| Compound | Space group | Theory | Result |
|---|---|---|---|
| Ni8LaCa3 | R3m, #160 | PBEsol | unit cell volume (hexagonal axes) 539.0 Å³; number of atoms in the cell 36 |
| GaNaGeS4 | P21/c, #14 | r2SCAN+rVV10 | unit-cell volume (Z = 4) 680.4 Å³ |
| InMnIBr2 | P21/m, #11 | r2SCAN+U+rVV10 | volume of the conventional unit cell 347.0 Å³; number of atoms in the cell 10 |
| Ti3PbO7 | P21/m, #11 | r2SCAN | unit cell volume 267.7 Å³; number of atoms in the cell 22; volume per atom 12.17 Å³ |
| BaCa2Co6O12 | P-6 | PBE+U | cell volume V 233.3 Å³; number of atoms in the cell 21 |
| VNbTaC2 | R3m, #160 | PBE | volume of the unit cell (hexagonal axes) 180.8 Å³; number of formula units Z 3 |
| Na2Nb3Tc3Te6 | Pm | r2SCAN+rVV10 | cell volume 344.0 Å³; number of atoms in the cell 14 |
| zinc indate | Pnma, #62 | MACE-MPA-0 (machine-learned potential) | cell volume 380.0 Å³; number of formula units Z 4 |
| Sn2NiAg4Au | Amm2, #38 | PBEsol | unit cell volume (Z = 2) 276.2 Å³ |
| Ba3La | I4/mmm | LDA | volume of the unit cell 359.6 Å³; number of formula units Z 2 |
| RbHf7N8 | P-3m1 | r2SCAN | conventional cell volume (16 atoms) 201.9 Å³ |
| CuRu5 | P-62m, #189 | r2SCAN+SOC | unit cell volume (6 atoms) 79.34 Å³; volume per atom 13.22 Å³ |
| KNaC6Cl | R3m | r2SCAN+rVV10 | unit cell volume (hexagonal axes) 391.8 Å³; number of atoms in the cell 27; volume per atom 14.51 Å³ |
| CdHgSTe | R3m, #160 | PET-OMat-S (machine-learned potential) | volume of the unit cell (hexagonal axes, 12 atoms) 378.9 Å³ |
| Al2CuNi3 | P4/mmm, #123 | TM | volume of the conventional unit cell (Z = 1) 68.15 Å³ |
| Ac2Th5Si12 | P6/mmm | r2SCAN+rVV10 | unit-cell volume (19 atoms) 427.5 Å³ |
| Mn2LuSb2 | P-3m1, #164 | MACE-MPA-0 (machine-learned potential) | volume of the unit cell 115.7 Å³; number of atoms in the cell 5 |
| Ti2Hg4Te3S | P-3m1, #164 | r2SCAN | conventional cell volume (40 atoms) 1083 Å³ |
| WHgI6 | P-1, #2 | r2SCAN+rVV10 | volume of the conventional unit cell 1960 Å³; number of atoms in the cell 48 |
| NiCs2O3 | C2/m, #12 | r2SCAN+U | conventional cell volume 524.9 Å³; number of formula units Z 4 |
| Mg2Zn2SeTe3 | P-4m2 | PBEsol+D3(BJ) | volume of the conventional unit cell 223.3 Å³; number of atoms in the cell 8; volume per atom 27.91 Å³ |
| NpK2O2Br4 | C2/m, #12 | r2SCAN+U | unit cell volume (Z = 2) 529.4 Å³ |
| In3Lu | Pm-3m, #221 | PET-MAD-S 1.6 (machine-learned potential) | volume of the conventional unit cell 93.79 Å³; number of formula units Z 1; volume per atom 23.45 Å³ |
| Co2ZrP2 | P-3m1, #164 | MACE-MPA-0 (machine-learned potential) | cell volume 70.51 Å³; number of atoms in the cell 5 |